First-principles data

C13H13NOSe [P-1] was studied in r2SCAN+rVV10, where its electron effective mass me* at 5° to [1−10] equals 15 m₀, its electron effective mass me* at 31° to [110] equals 19 m₀ and its me* at 17° from c equals 31 m₀.
Within r2SCAN+rVV10, Rb3Na3MgBr8 [R-3m] is found to have an ab-plane effective electron mass of 0.40 m₀ and an electron effective mass along c of 0.38 m₀.